First-principles data

MgSO4 [I-4] was studied in BLYP, where its volume of the unit cell equals 210.4 Å³ and its number of formula units Z equals 2.
Sr2Mg2Ag4AlIn3 [Cm] was studied in r2SCAN+D4, where its volume of the unit cell equals 576.6 Å³, its number of formula units Z equals 2 and its volume per atom equals 24.03 Å³.
Within r²SCAN, CuBe2AlS4 [I-4] is found to have a volume of the unit cell (16 atoms) of 260.5 Å³.
Zr4Mo2BN [P-3m1] was studied in PET-MAD-S 1.6 (machine-learned potential), where its volume of the unit cell (Z = 1) equals 132.3 Å³.